First-principles data

PtAg in Fd-3m
functional: EAM (force field)
unit cell volume: 487.8 Å³
number of formula units Z: 16